We ran r2SCAN meta-GGA on monoclinic BaBe(PO$_{4}$)F in P2$_{1}$/c and found that its total spin moment is 0.00 μB/formula unit. We ran DFT (PBE) on tetragonal ZrV$_{2}$H$_{4}$ in I4$_{1}$/a and found that its total magnetic moment is 0.00 μB per formula unit. We ran r2SCAN meta-GGA on YNi3 in R-3m and found that its magnetic moment is 0.64 μB per formula unit. We ran N12-SX on rhombohedral Ba$_{2}$Bi$_{2}$NiTe$_{2}$O$_{12}$ in R$\bar{3}$ (remark: another spin order may be lower) and found that its total spin moment is 2.00 μB/formula unit.